Simulation summary

Task: estimate the r²SCAN+rVV10 result for Ti$_{0.44}$Hf$_{0.32}$Y$_{0.24}$O$_{1.88}$ glass (remark: a learned potential made the glass).
Answer: high-frequency dielectric constant ε$_∞$ 4.67 and static dielectric constant 22.2

Task: estimate the r²SCAN shifted to the HSE06 gap result for ZnS2O7 (P-1).
Answer: direct-transition absorption onset at α = 1 × 10⁴ cm⁻¹ 8.00 eV, calculated optical absorption onset relative to E$_g$ 0.99 eV, direct-transition absorption onset at α = 10 × 10⁴ cm⁻¹ 8.35 eV, direct contribution to the absorption coefficient at 589 nm 0.00 per μm and limiting efficiency of a 0.5-micrometre-thick solar cell based on the direct absorption spectrum 0.0 %

Q: What does r²SCAN+D3(BJ) give for monoclinic Re$_3$S$_5$Te (Cm, #8)?
A: The minimum optical phonon frequency ω$_{min}$ at the Γ point (imaginary modes negative) is -72.29 cm⁻¹.

Q: What does DFT-LDA give for Cd substituting for Ga (site 4 of 4) in Ga4Al2BP7 (R3m) (1 in 16) (remark: doubtful: it includes the strain energy of another functional's geometry)?
A: The energy of substitution is 1.9 eV.

Task: estimate the r²SCAN with HSE06 band edges result for a N atom occupying an O lattice site (N$_{\mathrm{O}}$) in monoclinic K$_6$Si$_2$O$_7$ (P2$_1$/c, #14) (site 2a: 0 0 0).
Answer: (1+/0) charge transition level above the VBM 0.91 eV, (1+/0) charge transition level below the CBM 4.34 eV, (0/1-) charge transition level above the VBM 2.50 eV and (0/1-) charge transition level below the CBM 2.75 eV

Q: What does r²SCAN+rVV10 give for monoclinic C$_{10}$H$_6$N$_8$ (P2$_1$/c, #14)?
A: The formation energy relative to the convex hull is 371 meV atom⁻¹, the cohesive energy is 5.17 eV atom⁻¹ and the density ρ is 1.68 g/cm^3.

Q: What does B1WC give for hexagonal ordered Ga$_{0.5}$Al$_{0.5}$Te (P$\bar{6}$m2, #187)?
A: The calculated E$_g$^dir is 1.775 eV.

Q: What does r2SCAN meta-GGA give for orthorhombic La$_2$CuBiS$_5$ (Ima2, #46)?
A: The hole effective mass (harmonic mean over directions) is 1.594 m₀.

Q: What does r²SCAN with HSE06 band edges give for Nd vacancy in Sr2NdTaO6 (P21/c)?
A: The number of unpaired spins in the +3 charge state (4f electrons not counted) is 0.00, the number of unpaired spins in the +2 charge state (4f electrons not counted) is 1, the number of unpaired spins in the -2 charge state (4f electrons not counted) is 1 and the number of unpaired spins in the -3 charge state (4f electrons not counted) is 0.00.

Task: estimate the r²SCAN+U+rVV10 result for triclinic Tl$_2$Ni(H$_2$P$_2$O$_7$)$_2$·2H$_2$O (P$\bar{1}$, #2).
Answer: elastic stiffness constant C$_{11}$ 81.7 GPa, elastic stiffness constant C$_{12}$ 11.8 GPa, elastic stiffness constant C$_{13}$ 13.1 GPa, elastic stiffness constant C$_{22}$ 51.8 GPa, elastic stiffness constant C$_{23}$ 13.6 GPa and elastic stiffness constant C$_{33}$ 57.2 GPa

Q: What does r2SCAN meta-GGA give for cubic Cs$_3$(BH$_4$)(B$_{12}$H$_{12}$) (P23, #195) (remark: signs depend on the cell's orientation)?
A: The NLO coefficient d14 is 0.02 pm/V.

Task: estimate the r²SCAN+U result for triclinic TlCu$_5$V$_3$O$_{13}$ (P$\bar{1}$, #2).
Answer: asymptotic Curie temperature -26 K

Task: estimate the r2SCAN meta-GGA result for the (-112) surface of Hf3TiO8 (P-1).
Answer: E$_{vac}$ − E$_{VBM}$ 7.1 eV

Q: What does r2SCAN meta-GGA give for orthorhombic SrAuO$_2$ (Pmma, #51) (remark: has imaginary modes)?
A: The minimum phonon frequency (negative if imaginary) is -491 cm⁻¹.

Q: What does r2SCAN meta-GGA give for Y2Sc3Ga2N7 (I4mm)?
A: The hole effective mass (harmonic mean over directions) is 0.383 m₀.

Task: estimate the HSE06 hybrid DFT result for a neutral Si monovacancy (V$_{\mathrm{Si}}$) (site 2 of 7) in monoclinic ordered Sn$_{0.5}$Si$_{3.5}$C (Cm, #8) (30-atom simulation cell, with respect to the elemental phases) (remark: doubtful: it includes the strain energy of another functional's geometry).
Answer: ΔE$_f$ 2.6 eV